Nd2Co2Ga (space group Immm)
functional: DFT (r2SCAN)
enthalpy of formation: -0.22 eV atom⁻¹

Ba2NiPt6P (space group R-3m)
functional: DFT (r2SCAN)
enthalpy of formation: -0.70 eV atom⁻¹

CaN (space group C2/m)
functional: DFT (r2SCAN)
enthalpy of formation: -0.86 eV atom⁻¹

Ca3RhGe3 (space group Cmcm)
functional: DFT (r2SCAN)
enthalpy of formation: -0.73 eV atom⁻¹